formula; space group; functional; result
monoclinic Rb₄Ho₄TcGe; P2₁/m; r²SCAN; volume of the conventional unit cell (Z = 8) 3911 Å³
rhombohedral Eu₂Ag₆Zn₃In₈; R-3m; r²SCAN; conventional cell volume (hexagonal axes, Z = 3) 1204 Å³
orthorhombic Au₄MnNiGe₂S₈; Amm2; PET-OMat-S (machine-learned potential); "unit cell volume (32 atoms) 679.8 Å³; volume per atom 21.24 Å³"
tetragonal Mg₂ScZrAu₂Ag₂; P-4m2; vdW-DF3-opt2; cell volume (Z = 1) 148.5 Å³
hexagonal KCuTe; P6₃/mmc; HSEsol; "conventional cell volume 168.4 Å³; number of formula units Z 2"
cubic PbPtO₃; Fd-3m; r²SCAN; "volume of the unit cell 1102 Å³; number of formula units Z 16; volume per atom 13.77 Å³"
hexagonal Ni₃C; P6₃22; r²SCAN; volume of the conventional unit cell (Z = 2) 76.42 Å³
tetragonal YPt₅As; P4/mmm; PBEsol; "conventional cell volume (Z = 1) 116.8 Å³; volume per atom 16.68 Å³"